DFT results

Q: What does revPBE give for indium bismuthide in P6$_3$/mmc?
A: The cell volume V (4 atoms) is 129.5 Å³ and the volume per atom is 32.37 Å³.

Q: What does vdW-DF2 give for lithium azide in C2/m?
A: The conventional cell volume is 90.32 Å³ and the number of atoms in the cell is 8.

Q: What does PBEsol give for WZrSi in Pnma?
A: The unit-cell volume (Z = 4) is 198.4 Å³.

Q: What does r²SCAN give for Ag2InVO5 in P4mm?
A: The cell volume V (Z = 1) is 119.8 Å³.

Q: What does r²SCAN give for C49 TiSi2 in Cmcm?
A: The cell volume (12 atoms) is 169.9 Å³.

Task: estimate the MACE-MPA-0 (machine-learned potential) result for SnPdAuAg in Pmn2$_1$.
Answer: cell volume (Z = 2) 146.8 Å³

Task: estimate the PBEsol result for SnPd in Pnma.
Answer: volume of the unit cell 151.6 Å³ and number of atoms in the cell 8

Q: What does PBEsol give for ZnCu$_2$Pd$_2$ in I4/mmm?
A: The unit cell volume is 129.2 Å³ and the number of formula units Z is 2.

Q: What does PBEsol give for PdNa$_2$As$_2$ in Cmcm?
A: The volume of the unit cell (20 atoms) is 444.4 Å³.

Task: estimate the r²SCAN result for Pd$_4$Sr$_2$Si$_3$ in I$\bar{4}$m2.
Answer: unit cell volume 361.4 Å³, number of formula units Z 2 and volume per atom 20.08 Å³

Q: What does r²SCAN+rVV10 give for tetragonal AgCuAl₂Te₄ (silver copper aluminum telluride) in #82?
A: The cell volume (Z = 2) is 457.3 Å³.

Task: estimate the r²SCAN result for Ba2As2O7 in C2.
Answer: volume of the conventional unit cell (Z = 2) 404.1 Å³

Q: What does PBE give for Al$_2$Ir$_3$La in P6/mmm?
A: The unit cell volume (6 atoms) is 107.0 Å³ and the volume per atom is 17.83 Å³.

Task: estimate the PET-OMAD-S (machine-learned potential) result for MgAgAs-type SnAuLu.
Answer: cell volume V (Z = 4) 283.7 Å³

Task: estimate the rMS-RPBEl result for Ag$_3$CeSb$_2$ in P$\bar{3}$m1.
Answer: volume of the conventional unit cell (6 atoms) 137.4 Å³

Q: What does PET-OMAD-S (machine-learned potential) give for rock salt magnesium sulphide in Fm$\bar{3}$m?
A: The cell volume V is 138.8 Å³ and the number of atoms in the cell is 8.

Task: estimate the PBE+D3(BJ) result for SrNa$_4$Se$_2$F$_2$ in P4/mmm.
Answer: conventional cell volume 242.2 Å³ and number of formula units Z 1

Q: What does PBEsol give for PbHgNaSb in F$\bar{4}$3m?
A: The cell volume is 436.0 Å³ and the number of atoms in the cell is 16.

Task: estimate the MACE-MPA-0 (machine-learned potential) result for Li2O in P42/mnm.
Answer: volume of the conventional unit cell 59.08 Å³ and number of atoms in the cell 6

Q: What does r²SCAN give for Pb$_2$PdCa in Cmcm?
A: The unit-cell volume (16 atoms) is 403.7 Å³.

Q: What does PET-MAD-S 1.6 (machine-learned potential) give for Al$_5$AuMoTi in Pmm2?
A: The cell volume is 122.9 Å³ and the number of formula units Z is 1.

Q: What does PET-OMAD-S (machine-learned potential) give for Zr2N2Te in P-3m1?
A: The volume of the conventional unit cell is 82.01 Å³ and the number of atoms in the cell is 5.

Task: estimate the EAM (force field) result for PbCu$_3$ in Pmmn.
Answer: unit cell volume (Z = 2) 125.0 Å³

Q: What does PET-MAD-S 1.6 (machine-learned potential) give for Pb$_2$SnS$_3$ in I4/mmm?
A: The unit cell volume is 313.5 Å³ and the number of atoms in the cell is 12.

Q: What does optB88-vdW give for Pd$_2$InSb in P$\bar{6}$m2?
A: The volume of the unit cell (Z = 1) is 85.36 Å³.

Task: estimate the r²SCAN+rVV10 result for Ga$_2$PtCoTe$_6$ in P2$_1$/m.
Answer: volume of the unit cell 1090 Å³ and number of atoms in the cell 40

Q: What does r²SCAN give for LiAgAl2S4 in I-4?
A: The unit cell volume is 328.4 Å³ and the number of atoms in the cell is 16.

Q: What does GFN1-xTB (tight binding) give for AlGa$_2$In$_3$N$_6$ in P3m1?
A: The unit cell volume is 179.2 Å³ and the number of formula units Z is 1.

Q: What does r²SCAN give for O3-RhNaO$_2$?
A: The cell volume V (hexagonal axes) is 128.9 Å³ and the number of atoms in the cell is 12.

Q: What does PET-MAD-S 1.6 (machine-learned potential) give for Rh$_4$SrP$_3$ in P4/mmm?
A: The cell volume V (8 atoms) is 134.8 Å³ and the volume per atom is 16.85 Å³.

Q: What does OFR2 give for Al$_3$BP$_3$Sb in Amm2?
A: The cell volume V is 318.8 Å³ and the number of atoms in the cell is 16.

Q: What does r²SCAN give for Pd$_2$ZnSe$_3$ in P$\bar{3}$m1?
A: The conventional cell volume (12 atoms) is 234.1 Å³.